Within r2SCAN shifted to the HSE06 gap, Li2CaSiO4 [I-42m] is found to have an onset of direct absorption at 1 per μm of 7.76 eV, a calculated onset above band gap of 0.54 eV, an onset of direct absorption at 10 per μm of 8.22 eV, a direct absorption at 589 nm of 0.00 per μm and an efficiency of an ideal solar cell 0.5 μm thick by direct absorption of 0.0 %.
monoclinic Ge1 Li1 O5 V1 [P2_1/m] was studied in r2SCAN shifted to the HSE06 gap, where its onset of direct absorption at 1 per μm equals 4.17 eV, its calculated onset above band gap equals 0.31 eV, its onset of direct absorption at 10 per μm equals 4.24 eV, its direct absorption at 589 nm equals 0.00 per μm and its efficiency of an ideal solar cell 0.5 μm thick by direct absorption equals 0.0 %.